DFT results

According to PBEsol+DMFT, VMo3S7Te (P3m1) (on the lattice of TaMo3S7Te) has a largest long-lived d-shell local moment in the paramagnetic state of 0.535 Bohr magnetons, a largest unscreened (instantaneous) d-shell local moment of 1.836 Bohr magnetons and a QP mass enhancement of 1.484.
At the PBEsol+DMFT level, tetragonal Co$_{2}$MgAsP (I4mm, #107) shows a largest long-lived d-shell local moment in the paramagnetic state of 0.218 Bohr magnetons, a largest unscreened (instantaneous) d-shell local moment of 1.354 Bohr magnetons and a QP mass enhancement of 1.379.
According to PBEsol+DMFT, orthorhombic MoIrO$_{5}$ (Amm2, #38) (at 4 gigapascals) has a largest long-lived d-shell local moment in the paramagnetic state of 0.048 Bohr magnetons, a largest unscreened (instantaneous) d-shell local moment of 1.579 Bohr magnetons and a QP mass enhancement of 1.036.
At the PBEsol+DMFT level, tetragonal GaCdCo$_{2}$Ir$_{2}$Ti$_{2}$ (P$\bar{4}$m2, #115) shows a largest long-lived d-shell local moment in the paramagnetic state of 0.354 Bohr magnetons, a largest unscreened (instantaneous) d-shell local moment of 1.581 Bohr magnetons and a QP mass enhancement of 1.578.